Computed values

1. orthorhombic sodium lithium carbide NaLi$_2$C$_3$ (Imm2): PBEsol unit cell volume (24 atoms) 342.7 Å³
2. HfSe2 (Pnma): PET-MAD-S 1.6 (machine-learned potential) unit cell volume (Z = 4) 248.2 Å³, volume per atom 20.69 Å³